[r2SCAN+rVV10] trigonal MgI₂(0001)/cubic GaAs(111)A interface, lattice match 2: work of separation = 0.287 J/m², shortest distance across = 3.43 Å, interface dipole = -0.542 eV
[r2SCAN+rVV10] bcc K(110)/hexagonal InGaO₃(0001) interface (remark: this method failed a lab check: work of separation): work of separation = 1.83 J/m²
[r2SCAN+rVV10] rock-salt MgO(100)/cubic GeTe(100) interface, lattice match 2: work of separation = 0.403 J/m², shortest distance across = 3.19 Å, interface dipole = -0.193 eV
[r2SCAN+rVV10] tetragonal Ba₂Nb₅O₉(001)/α-W(100) interface: work of separation = 2.70 J/m², shortest distance across = 2.10 Å, contact potential = -1.14 eV
[r2SCAN+rVV10] Pt₃Sn(111) deposited on polar orthorhombic hafnia-structured HfO₂(210) (remark: this method failed a lab check: a work of adhesion's change between two substrates): work of separation = 1.35 J/m², work of adhesion (at most twice the metal's surface energy) = 1.35 J/m², contact angle = 102 degrees
[r2SCAN+rVV10] cubic NbN(100)/hexagonal CuScO₂(101̄0) interface (remark: this method failed a lab check: work of separation): work of separation = 1.66 J/m²
[r2SCAN+rVV10] hexagonal NiSb(101̄0)/rhombohedral Al₂O₃(011̄2) interface, lattice match 2 (remark: this method failed a lab check: work of separation): work of separation = 0.419 J/m²
[r2SCAN+rVV10] Cr(110) deposited on ZnF₂(110) (remark: this method failed a lab check: a work of adhesion's change between two substrates): work of separation = 1.21 J/m², work of adhesion (at most twice the metal's surface energy) = 1.21 J/m², contact angle = 128 degrees
[r2SCAN+rVV10] wurtzite-stannite Cu₂ZnSiS₄(110)/cubic PbSe(100) interface: work of separation = 0.392 J/m², shortest distance across = 2.47 Å, interface dipole = 0.829 eV
[r2SCAN+rVV10] hexagonal Cr₂AlC(0001)/cubic Nb₃Ge(111) interface: work of separation = 4.44 J/m², shortest distance across = 2.46 Å, contact potential = 0.83 eV
[r2SCAN+rVV10] orthorhombic SrZrO₃(010)/tetragonal BaTiO₃(100) interface: work of separation = 3.10 J/m², shortest distance across = 1.92 Å, interface dipole = -2.87 eV
[r2SCAN+rVV10] Im-3m Na(100) on I4/mcm Fe2B(101): work of separation = 1.25 J/m², shortest distance across = 2.65 Å, contact potential = -1.58 eV
[r2SCAN+rVV10] trigonal BaZnO₂(101̄0)/zircon-type HfSiO₄(100) interface: work of separation = 1.76 J/m², shortest distance across = 2.00 Å, interface dipole = -2.43 eV
[r2SCAN+rVV10] tetragonal BaCu₂O₂(100)/hexagonal MoSe₂(0001) interface: work of separation = 0.571 J/m², shortest distance across = 2.43 Å, interface dipole = -0.656 eV
[r2SCAN+rVV10] Na(110) on SrO-ended SrTiO3(001) (cubic perovskite structure) (remark: this method failed a lab check: a work of adhesion's change between two substrates): work of separation = 0.55 J/m², work of adhesion (at most twice the metal's surface energy) = 0.53 J/m², contact angle = 0 degrees
[r2SCAN+rVV10] cubic MgAu(110)/tetragonal InGaP₂(112) [zincblende (110)] interface (remark: this method failed a lab check: work of separation): work of separation = 1.32 J/m²
[r2SCAN+rVV10] Au(111) deposited on Ta₂C(011̄2): work of separation = 3.46 J/m², work of adhesion (at most twice the metal's surface energy) = 2.45 J/m², contact angle = 0 degrees, spacing = 1.84 Å
[r2SCAN+rVV10] Rh(111) deposited on corundum-structured Al₂O₃(0001) (remark: this method failed a lab check: a work of adhesion's change between two substrates): work of separation = 1.35 J/m², work of adhesion (at most twice the metal's surface energy) = 1.35 J/m², contact angle = 120 degrees
[r2SCAN+rVV10] hexagonal ZnO(112̄0)/cubic CaF₂(110) interface, lattice match 3: work of separation = 0.693 J/m², shortest distance across = 1.98 Å, interface dipole = 1.11 eV
[r2SCAN+rVV10] Pbcn V2C(010) on R-3m SrCN2(11-20) (remark: this method failed a lab check: work of separation): work of separation = 1.60 J/m²
[r2SCAN+rVV10] orthorhombic ZrPtGe(100)/anti-ThCr2Si2-type Gd₂BiO₂(001) interface: work of separation = 3.33 J/m², shortest distance across = 2.76 Å, contact potential = -1.46 eV
[r2SCAN+rVV10] orthorhombic GeAsSe(001)/rock-salt TmN(100) interface: work of separation = 0.489 J/m², shortest distance across = 3.01 Å, interface dipole = 0.592 eV
[r2SCAN+rVV10] Ni(111) deposited on rutile-structured GeO₂(110) (remark: this method failed a lab check: a work of adhesion's change between two substrates): work of separation = 1.58 J/m², work of adhesion (at most twice the metal's surface energy) = 1.58 J/m², contact angle = 111 degrees
[r2SCAN+rVV10] rhombohedral BaTiO₃(112̄0)/orthorhombic ZrGeTe₄(010) interface: work of separation = 0.42 J/m², shortest distance across = 2.51 Å, interface dipole = -0.26 eV
[r2SCAN+rVV10] cubic Na₂S(110)/monoclinic Y₂Si₂O₇(010) interface: work of separation = 1.07 J/m², shortest distance across = 2.27 Å, interface dipole = 0.537 eV
[r2SCAN+rVV10] P63/mmc PtSn(10-11) on P63/mmc V2AlC(10-10): work of separation = 2.38 J/m², shortest distance across = 2.07 Å, contact potential = 0.273 eV
[r2SCAN+rVV10] cubic Fe(111)/rhombohedral CdCl₂(0001) interface (remark: this method failed a lab check: work of separation): work of separation = 0.574 J/m²
[r2SCAN+rVV10] perovskite GdGaO₃(100)/cubic CdSe(110) interface: work of separation = 0.600 J/m², shortest distance across = 2.22 Å, interface dipole = -0.720 eV
[r2SCAN+rVV10] trigonal HfTe₂(0001)/L21 Co₂FeAl(111) interface: work of separation = 1.95 J/m², shortest distance across = 2.54 Å, contact potential = 0.837 eV
[r2SCAN+rVV10] orthorhombic MoO₃(100)/cubic AlP(110) interface: work of separation = 0.997 J/m², shortest distance across = 1.67 Å, interface dipole = 1.21 eV
[r2SCAN+rVV10] P63/mmc La(0001) on Fm-3m TiC(100): work of separation = 2.24 J/m², shortest distance across = 2.56 Å, contact potential = -1.23 eV
[r2SCAN+rVV10] cubic SrF₂(110)/trigonal BaZnO₂(011̄2) interface: work of separation = 0.961 J/m², shortest distance across = 2.35 Å, interface dipole = -0.686 eV